DFT results

Within MEAM (force field), PdAl2 in Fm-3m is found to have a unit cell volume of 188.1 Å³ and a number of atoms in the cell of 12.

Ag2BaSiTe4 in I222 was studied in r²SCAN, where its unit cell volume (16 atoms) equals 521.3 Å³ and its volume per atom equals 32.58 Å³.

w-BN was studied in DFT-LDA, where its unit cell volume equals 23.01 Å³, its number of formula units Z equals 2 and its volume per atom equals 5.752 Å³.

Mg3WO6 in R3 was studied in r2SCAN+U, where its unit cell volume (hexagonal axes, 30 atoms) equals 315.3 Å³.

Within PBEsol+D3(BJ), CaAu2Sn2 in I4/mmm is found to have a unit cell volume (10 atoms) of 231.1 Å³ and a volume per atom of 23.11 Å³.

TlCaB5O10 in P21/c was studied in r²SCAN, where its unit cell volume (Z = 4) equals 649.4 Å³.

Within MACE-MPA-0 (machine-learned potential), ZrSiO4 in P-4m2 is found to have a unit cell volume (6 atoms) of 63.73 Å³ and a volume per atom of 10.62 Å³.

hcp Ru in P63/mmc was studied in GFN1-xTB (tight binding), where its unit cell volume equals 28.12 Å³, its number of atoms in the cell equals 2 and its volume per atom equals 14.06 Å³.